First-principles data

orthorhombic ZnBeO2 (Pna21) was studied in r2SCAN, where its density equals 4.89 g/cm³, its energy above competing phases equals 27 meV/atom and its cohesive energy equals 4.99 eV/atom.